{"formula": "BaAl2O4", "sg": "#40", "xc": "r2SCAN with spin–orbit coupling", "SOC-induced valence-band spin splitting [meV]": 0.00, "spin-orbit-induced spin splitting in the conduction band [meV]": 0.00}
{"formula": "La2MnAu3Ge4", "sg": "#115", "xc": "r²SCAN", "density of electronic states at εF [per eV per atom]": 0.26}
{"formula": "Bi2MgO6", "sg": "P42/mnm", "case": "N on O's site, site 4f at 0.3 0.3 0", "xc": "HSE06", "transition level ε(+/0) measured from the VBM [eV]": 1.02, "transition level ε(+/0) measured down from the CBM [eV]": 0.01}
{"formula": "Sr2IrO4", "sg": "#142", "xc": "Meep, on r2SCAN", "dense-line contrast of the mask [%]": 99.8, "mask ΔBF between two pitches [nm]": 15.3}
{"formula": "Tl2MnHf2S6", "sg": "#12", "xc": "r²SCAN", "mean atomic volume [A^3/atom]": 24.7}
{"formula": "CaSn4Se5", "sg": "#71", "case": "conduction electrons", "xc": "HSE06 with spin–orbit coupling", "S at carrier concentration 1e+18 cm⁻³ and T = 600 K [μV/K]": -55, "S at carrier concentration 1e+19 cm⁻³ and T = 600 K [μV/K]": -288, "S at carrier concentration 1e+20 cm⁻³ and T = 600 K [μV/K]": -149, "S at carrier concentration 1e+21 cm⁻³ and T = 600 K [μV/K]": -59}
{"formula": "TiAl12", "sg": "Im-3", "xc": "r²SCAN", "real permittivity ε′ at 633 nm": -22, "ε″(633 nm)": 40}
{"formula": "3R-CaGe2", "xc": "r²SCAN", "remark": "metallic, and in good metals electrons carry most of the heat", "electron thermal conductivity ke at 300 K (WF law) [W/mK]": 14, "ratio of bulk to shear moduli (K/G)": 1.26, "longitudinal wave velocity [km/s]": 5.24, "shear wave velocity [km/s]": 3.26, "average elastic wave velocity vm [km/s]": 3.59, "Debye temp. [K]": 371, "minimum phonon thermal conductivity [W/mK]": 0.79}
{"formula": "ordered Hf0.5Zr0.5Pd3", "sg": "#194", "xc": "r²SCAN", "real permittivity ε′ at 633 nm": 28, "ε″(633 nm)": 27}
{"formula": "DyFe4Si2", "sg": "#58", "xc": "r²SCAN", "local magnetic moment on Dy excluding 4f moments [μ_B]": -0.10, "local magnetic moment on Si excluding 4f moments [μ_B]": -0.07}
{"formula": "MnPdRhS4", "sg": "#74", "xc": "r²SCAN", "incompressibility [GPa]": 103}
{"formula": "YCuW2O8", "sg": "#2", "case": "cobalt substituting for copper", "xc": "r2SCAN with HSE06 band edges", "remark": "further charges may be stable", "number of unpaired electrons in the +1 charge state": 3, "number of unpaired electrons in the 0 charge state": 2}
{"formula": "Ba2PaIrS6", "sg": "Fm-3m", "xc": "r²SCAN", "me* [m₀]": 4.10}
{"formula": "SrNbO2N", "sg": "#46", "xc": "r2SCAN shifted to the HSE06 gap", "real part of the refractive index for E ∥ a at 589 nm": 2.33, "b-axis refractive index at 589 nm": 2.56, "refractive index nc at 589 nm": 2.64}
{"formula": "SbB3O6", "sg": "#5", "xc": "r²SCAN", "remark": "signs depend on the cell's orientation", "piezoelectric coefficient e14 [C/m2]": 0.07, "piezoelectric coefficient e16 [C/m2]": -0.65, "piezoelectric coefficient e21 [C/m2]": -0.70, "piezoelectric coefficient e22 [C/m2]": -0.57, "piezoelectric coefficient e23 [C/m2]": -0.35, "piezoelectric coefficient e25 [C/m2]": 0.08}
{"formula": "RbBaCoH6", "sg": "#216", "xc": "r²SCAN", "r2SCAN-calculated gap in the absence of spin-orbit effects [eV]": 2.28}
{"formula": "HfMoN", "sg": "#129", "xc": "r²SCAN", "bare conduction-electron plasma energy Ep [eV]": 4.97, "smallest principal Drude plasma energy ħω_p [eV]": 4.40, "lowest plasmon energy ħω_pl [eV]": 23.14, "αs (opaque sample) [%]": 50, "daylight transmittance of a 10 nm film [%]": 35, "spectral width of the hyperbolic regime [eV]": 0.00}
{"formula": "SrCaCuTe3", "sg": "#63", "xc": "r2SCAN+rVV10", "ε2^inter(0.5 eV)": 17, "ε2^inter(0.75 eV)": 17, "ε2^inter(1 eV)": 10, "ε2^inter(1.25 eV)": 3.5, "ε2^inter(1.5 eV)": 1.9, "ε2^inter(2 eV)": 0.51}
{"formula": "BaY2MgO5", "sg": "#71", "case": "conduction electrons", "xc": "r2SCAN with spin–orbit coupling", "S at carrier concentration 1e+18 cm⁻³ and T = 300 K [μV/K]": -461, "S at carrier concentration 1e+19 cm⁻³ and T = 300 K [μV/K]": -267, "S at carrier concentration 1e+20 cm⁻³ and T = 300 K [μV/K]": -102, "S at carrier concentration 1e+21 cm⁻³ and T = 300 K [μV/K]": -29}
{"formula": "Sn3Ge3SeS3Te2", "sg": "#8", "xc": "AM05", "remark": "doubtful: it includes the strain energy of another functional's geometry", "energy of mixing ΔE_mix (reference states: Sn3Ge3Se4Te2 and Sn3Ge3S4Te2, both in space group Cm) [meV per atom]": 1.797}
{"formula": "Y2Sc3", "sg": "I4/mmm", "xc": "HSE06", "density of states within about 0.4 eV of the Fermi energy [states/eV per atom]": 1.393}
{"formula": "Sc2FeAl4Ge2", "sg": "I4/mmm", "case": "(101) surface, 7.8 Å film", "xc": "PBEsol", "work function Φ [eV]": 4.24}
{"formula": "ordered SnS1.5Se0.5", "sg": "#2", "xc": "r2SCAN+D3(BJ)", "lowest zone-center optical phonon frequency (negative if imaginary) [cm-1]": 69.30}
{"formula": "Sc3Pt3Zn2", "sg": "#193", "xc": "r²SCAN", "PDOS(EF) of scandium 3d orbitals per eV per atom of Sc": 0.83, "PDOS(EF) of platinum 5d orbitals per eV per atom of Pt": 0.13, "PDOS(EF) of zinc 3d orbitals per eV per atom of Zn": 0.007}